Calculated properties

## Nb14 S5 (#62), V(Nb)[0], site 4c at 0.3 0.25 0.53, Nb-rich
r2SCAN meta-GGA results
defect formation enthalpy ΔHf: 0.53 eV

## Cs1 Li2 Rb1 Se2 (#99), V(Cs)[0], 48-atom cell, from the pure elements
r2SCAN meta-GGA results
defect formation enthalpy ΔHf: 2.88 eV

## Cd1 O8 Sn6 Zn1 (#6), V(Sn)[0] (site 6 of 6), 32-atom cell, from the pure elements
r2SCAN+D3(BJ) results
defect formation enthalpy ΔHf: 1.94 eV

## Ba1 Ge4 Rh2 S6 (#61), V(Rh)[0], Rh-rich
r2SCAN meta-GGA results
defect formation enthalpy ΔHf: 3.99 eV

## Br3 K1 (#166), V(K)[0], 32-atom cell, Br-rich
DFT-LDA results
remark: doubtful: it includes the strain energy of another functional's geometry
defect formation enthalpy ΔHf: -0.30 eV

## Cl2 Fr1 K1 (#166), K(i)[0], 28-atom cell, from the pure elements
r2SCAN meta-GGA results
remark: doubtful
defect formation enthalpy ΔHf: 1.94 eV

## In1 La2 Pt3 Zn4 (#115), Zn(Pt)[0] (8-fold site), 30-atom cell, from the pure elements
DFT (PBEsol) results
defect formation enthalpy ΔHf: 0.88 eV

## In1 Ti5 (#189), V(Ti)[0] (next to 2 In and 10 Ti), 36-atom cell, In-rich
HSE06 hybrid DFT results
remark: doubtful: it includes the strain energy of another functional's geometry
defect formation enthalpy ΔHf: 1.96 eV

## Ni1 Ta1 Te2 (#53), Ta(i)[0], 32-atom cell, from the pure elements
HSE06 hybrid DFT results
remark: doubtful: it includes the strain energy of another functional's geometry
defect formation enthalpy ΔHf: 2.12 eV

## Mo2 O8 Zr1 (#12), V(Mo)[0], Mo-rich
r2SCAN+rVV10 results
defect formation enthalpy ΔHf: 12.07 eV

## TaSnS2Se2 (P-3m1), neutral Sn-on-Ta antisite, 24-atom cell, from the pure elements
r2SCAN+D3(BJ) results
defect formation enthalpy ΔHf: 2.10 eV

## Ba2 Bi5 Ga1 (#107), N(i)[0], 32-atom cell, from the pure elements
DFT (PBEsol) results
defect formation enthalpy ΔHf: 1.08 eV

## Cu3 Pt2 (#6), Pt(Cu)[0] (site 1 of 6), 30-atom cell, Cu-rich
SG4 results
remark: doubtful: it includes the strain energy of another functional's geometry
defect formation enthalpy ΔHf: 0.14 eV

## theta-CuGa2 (#123), V(Cu)[0], Cu-rich
r2SCAN meta-GGA results
defect formation enthalpy ΔHf: 0.47 eV

## Ca2NiWO6 (P21/c), neutral W vacancy, W-rich
r2SCAN+U results
defect formation enthalpy ΔHf: 14.17 eV

## Cu3BiS4 (I-42m), neutral Bi vacancy, 32-atom cell, from the pure elements
r2SCAN+SOC results
remark: doubtful: it includes the strain energy of another functional's geometry
defect formation enthalpy ΔHf: 2.31 eV